Computed values

compound, symmetry, functional, result
MgCd3Zn2O6, "Cm, No. 8", SevenNet-l3i5 (machine-learned potential), conventional cell volume (Z = 2) 348.6 Å³
TiCoAgAl, I-4m2, r²SCAN, unit cell volume (Z = 2) 114.5 Å³; volume per atom 14.32 Å³
CuSiNS, Pca21, GGA-PBE, unit cell volume (16 atoms) 247.7 Å³; volume per atom 15.48 Å³
Ca2O(SO4), C2/m, r²SCAN, unit cell volume 436.2 Å³; number of atoms in the cell 32